Simulation summary

Zr₄N₅(201) surface in C2/m, terminated by N over ZrN; r2SCAN; surface formation energy 1.29 J/m²
BiCuW2O8 in P-1, (100) surface; r2SCAN; surface formation energy 0.50 J/m²
HfTa₂C₃(103) surface in Immm; r2SCAN; surface formation energy 1.78 J/m²
ScInS₃(211) surface in I4₁/amd; r2SCAN (remark: may be polar); surface formation energy 0.58 J/m²
HfAl2Ge in I-4m2, (111) surface; r2SCAN+rVV10; surface formation energy 1.52 J/m²
Mn2Rh3Bi in P-3m1, (11-20) surface; r2SCAN; surface formation energy 1.34 J/m²
BaAu₂Zn₂(100) surface in P4/nmm; r2SCAN+rVV10; surface formation energy 0.92 J/m²
Rh₆Sn₅B₂(10-10) surface in P-62m, terminated by Sn over Sn and 2 Rh; r2SCAN; surface formation energy 1.22 J/m²